Computed values

Formula & Functional & Unit cell volume [Å³] & Number of atoms in the cell & Volume per atom [Å³] \\
\hline
guanajuatite (bismuth selenide) & PBE & 605.8 & 20 & 30.29 \\